DFT results

[r2SCAN] Cu3Ga2 (C2/m, No. 12): lowest zone-center optical phonon frequency (negative if imaginary) = 120.1 1/cm
[r2SCAN] NaSrAlH6 (F-43m): lowest zone-center optical phonon frequency (negative if imaginary) = 68.11 1/cm, ⟨ε_∞⟩ = 3.567, direction-averaged n(0) = 1.889, birefringence (n_e − n_o) = 0.000
[HSE06] Ba2Hg3Ga (Pmm2, No. 25): lowest zone-center optical phonon frequency (negative if imaginary) = 44.25 1/cm
[r2SCAN] BaSrCuO2Se (I4/mmm): lowest zone-center optical phonon frequency (negative if imaginary) = 86.95 1/cm